compound	space group	theory	result
C12H10Cl2HgN2O4	P-1	r²SCAN+D3(BJ)	unit cell volume 341.0 Å³; number of atoms in the cell 31; volume per atom 11.00 Å³
mitrofanovite Pt3Te4	-	rev-vdW-DF2	volume of the unit cell (hexagonal axes) 501.5 Å³; number of formula units Z 3; volume per atom 23.88 Å³
intermetallic LiAu5Al	P4/mmm	PET-OMat-S (machine-learned potential)	cell volume (7 atoms) 124.0 Å³
RbTl3(SeO4)2	P-3m1	DFT (r2SCAN)	volume of the conventional unit cell 268.8 Å³; number of formula units Z 1